Computed values

Formula  Space group  Functional  Result
PbTlKSe<sub>2</sub>  No. 12  r2SCAN+rVV10  mean Bader basin volume (K) 21.8 Å³; mean Bader basin volume (Tl) 33.8 Å³; mean Bader basin volume (Pb) 31.2 Å³; mean Bader basin volume (Se) 38.8 Å³
InZrHf<sub>2</sub>  No. 139  r²SCAN  mean Bader basin volume (Hf) 21.1 Å³; mean Bader basin volume (Zr) 18.9 Å³; mean Bader basin volume (In) 27.0 Å³
Ni<sub>2</sub>Ba<sub>2</sub>RbF<sub>9</sub>  No. 160  r2SCAN+U  mean Bader basin volume (Rb) 21.7 Å³; mean Bader basin volume (Ba) 22.6 Å³; mean Bader basin volume (Ni) 8.7 Å³; mean Bader basin volume (F) 13.1 Å³
NbTiO<sub>4</sub>  No. 2  r2SCAN+U  mean Bader basin volume (Ti) 8.2 Å³; mean Bader basin volume (Nb) 9.1 Å³; mean Bader basin volume (O) 12.6 Å³
MnRhCuGa  F-43m  r²SCAN  mean Bader basin volume (Mn) 10.7 Å³; mean Bader basin volume (Rh) 17.9 Å³; mean Bader basin volume (Cu) 12.5 Å³; mean Bader basin volume (Ga) 12.6 Å³
Li<sub>2</sub>RbPSe<sub>4</sub>  No. 121  r2SCAN+rVV10  mean Bader basin volume (Rb) 25.5 Å³; mean Bader basin volume (Li) 4.3 Å³; mean Bader basin volume (P) 14.8 Å³; mean Bader basin volume (Se) 38.6 Å³
Zn2InGa9  I41/amd  r²SCAN  mean Bader basin volume (Zn) 16.2 Å³; mean Bader basin volume (In) 25.3 Å³; mean Bader basin volume (Ga) 18.5 Å³
SnCrSe<sub>2</sub>  No. 11  r2SCAN+rVV10  mean Bader basin volume (Cr) 10.1 Å³; mean Bader basin volume (Sn) 30.7 Å³; mean Bader basin volume (Se) 26.2 Å³
CuCa<sub>2</sub>  No. 62  r²SCAN  mean Bader basin volume (Ca) 18.1 Å³; mean Bader basin volume (Cu) 48.3 Å³
CrCo2Ru  P4/mmm  r²SCAN  mean Bader basin volume (Cr) 10.0 Å³; mean Bader basin volume (Co) 11.6 Å³; mean Bader basin volume (Ru) 15.8 Å³
C<sub>14</sub>H<sub>18</sub>N<sub>3</sub>OP  No. 36  r2SCAN+rVV10  mean Bader basin volume (C) 10.8 Å³; mean Bader basin volume (H) 6.2 Å³; mean Bader basin volume (P) 3.2 Å³; mean Bader basin volume (O) 18.0 Å³; mean Bader basin volume (N) 14.2 Å³
MgNi2RhB  P4/mmm  r²SCAN  mean Bader basin volume (Mg) 5.5 Å³; mean Bader basin volume (Ni) 13.8 Å³; mean Bader basin volume (Rh) 19.5 Å³; mean Bader basin volume (B) 6.9 Å³
Ru<sub>3</sub>VTi<sub>4</sub>  No. 47  r²SCAN  mean Bader basin volume (Ti) 9.9 Å³; mean Bader basin volume (V) 15.1 Å³; mean Bader basin volume (Ru) 21.1 Å³
CuCo<sub>3</sub>Zr<sub>4</sub>  No. 25  r²SCAN  mean Bader basin volume (Zr) 14.9 Å³; mean Bader basin volume (Co) 18.5 Å³; mean Bader basin volume (Cu) 18.1 Å³
CuEuSmS<sub>3</sub>  No. 62  r²SCAN  mean Bader basin volume (Sm) 17.3 Å³; mean Bader basin volume (Eu) 19.9 Å³; mean Bader basin volume (Cu) 13.2 Å³; mean Bader basin volume (S) 27.1 Å³
Al<sub>3</sub>ZnPd<sub>6</sub>  No. 11  r²SCAN  mean Bader basin volume (Pd) 18.6 Å³; mean Bader basin volume (Zn) 11.2 Å³; mean Bader basin volume (Al) 6.6 Å³